triclinic As25 Ga27 N2 (P1, triclinic) / DFT-r2SCAN / hole effective mass along [110]: 0.18 m_e / effective hole mass 15° away from the [101] direction: 0.51 m_e / effective hole mass 17° away from the [1−1−1] direction: 0.88 m_e
TaS (P63/mmc) / DFT (LDA) / average volume per atom: 15 A^3/atom
hP12-WB2 (P63/mmc), at 300 K / DFT-r2SCAN (remark: metallic, and in good metals electrons carry most of the heat; the lattice part leaves out scattering by electrons, so may be too high) / electronic thermal conductivity κe at 300 K estimated using the Wiedemann-Franz law: 64 W/mK / phonon thermal conductivity (κph): 71 W/mK / kL (no isotope scattering): 84 W/mK / lattice thermal conductivity κL for 100 nm grains: 24 W/mK / lattice thermal diffusivity (D_lat): 24 mm²/s / isochoric volumetric heat capacity: 2.92 MJ/(m³ K) / anharmonic phonon line width in % of frequency (heat-capacity-weighted average): 0.28
monoclinic Hg3 S2 Se1 (Cc, monoclinic) / r2SCAN+rVV10 / ΔHf: -0.2 eV/atom
Dion–Jacobson RbNaCa2Nb4O13 / DFT-HSE06 / theoretical VBM–CBM gap: 3.0 eV
monoclinic O9 P2 Sr2 Ti1 (Cc, monoclinic), Sr monovacancy, site 4a at -0.0 0.04 -0.0, in the growth that favours it most / r2SCAN with HSE06 band edges / ΔEf(q = +1) with the Fermi energy at the VBM: 2.45 eV / ΔEf(q = 0) with the Fermi energy at the VBM: 3.78 eV / ΔEf(q = -1) with the Fermi energy at the VBM: 4.94 eV / ΔEf(q = -2) with the Fermi energy at the VBM: 6.46 eV
rhombohedral Ba3 Mn1 Pu1 S6 (R-3c, rhombohedral) / r2SCAN+rVV10 / Mn-site μ_spin magnitude (incl. SOC): 4.16 Bohr magnetons / Pu-site μ_spin magnitude (incl. SOC): 4.01 Bohr magnetons / net spin moment μS from a spin-orbit calculation: 8.83 μB per formula unit
tetragonal Al1 Fe2 Mn1 (I4mm, tetragonal), neutral Mn monovacancy, Mn-rich / DFT-r2SCAN / formation energy without structural relaxation: 1.57 eV / ΔM_tot: 3.4 Bohr magnetons